Calculated properties

* amorphous ZrAlO (atomic ratio Zr:Al:O = 18.2:18.2:63.6), Al vacancy defect (Vac_Al): HSE06 (remark: this method missed its lab check; a learned potential made the glass) σ of the vertical level E − EV over sites, q = -2 → -3 0.29 eV